At the r2SCAN level, orthorhombic Sr2AgIn5 (space group Cmcm, orthorhombic) shows an unscreened plasma frequency of 3.19 eV, a root-mean-square Fermi velocity of 5.35 ×10⁵ m/s, a bulk resistivity × electron mean free path of 28.0 ×10⁻¹⁶ Ω m², a lowest plasma frequency ωp of 2.47 eV, a ħω_p (max) of 3.76 eV and a resistivity–mean free path product along the best axis of 20.2 ×10⁻¹⁶ Ω m².